DFT results

amorphous Al67Hf17La16 oxide by r2SCAN+rVV10 (remark: a learned potential made the glass) -> harmonic vibrational heat capacity per unit mass at 500 K 0.577 J/g·K, harmonic vibrational heat capacity per unit mass at 600 K 0.603 J/g·K
Sr2BiScO6 (space group P21/c), Sc on Bi's site by r2SCAN with HSE06 band edges -> unpaired electron number in the q = 0 state 0.00, unpaired electron number in the q = -1 state 1, unpaired electron number in the q = -2 state 0.00
LaAu (space group R-3m) by PET-OMat-S (machine-learned potential) (remark: doubtful: it relaxed to a cell whose proportions differ from the given one's by over 8%) -> bulk modulus K 57 GPa
VTi₂W₃ (space group No. 123) by HSE06 -> formation enthalpy 0.1 eV/atom
Sc₂Fe₃Ga (space group No. 166) by r2SCAN -> mean atomic volume 15 Å³/atom
ordered CrTeBr₀.₅I₀.₅ (space group No. 25), spins alternating (110) planes by rev-vdW-DF2 -> net magnetic moment μ 0.0 μB per atom
Au₇GaGe₂ (space group No. 65) by r2SCAN -> density 13.6 g cm⁻³
C₄H₆N₇NaO₂ (space group No. 14) by r2SCAN+rVV10 -> second-order elastic constant C44 10.7 GPa, second-order elastic constant C55 18.1 GPa, second-order elastic constant C66 4.1 GPa, second-order elastic constant C15 -8.5 GPa, second-order elastic constant C25 0.1 GPa, second-order elastic constant C35 -3.6 GPa
CsMnSe2 (space group C2/c) by HSE06 -> computed band gap 1.1 eV
Ta₃MnB₇ (space group No. 63) by r2SCAN -> principal component of the electric field gradient at the manganese site 2.88 ×10²¹ V/m², quadrupole asymmetry parameter for manganese 0.12, magnitude of the Mn quadrupole coupling constant 23.0 MHz, highest NQR transition frequency for Mn 6.88 MHz
Sn₂Si₂CGe₃ (space group No. 25) by LDA -> mean atomic volume 20 Å³/atom
Ba₃InSn₂O₉ (space group No. 164) by r2SCAN -> Ba 5d projected DOS at the Fermi level (states/eV per Ba atom) 0.031, In 5s projected DOS at the Fermi level (states/eV per In atom) 0.00, In 5p projected DOS at the Fermi level (states/eV per In atom) 0.011, Sn 5s projected DOS at the Fermi level (states/eV per Sn atom) 0.00, Sn 5p projected DOS at the Fermi level (states/eV per Sn atom) 0.005, O 2p projected DOS at the Fermi level (states/eV per O atom) 0.70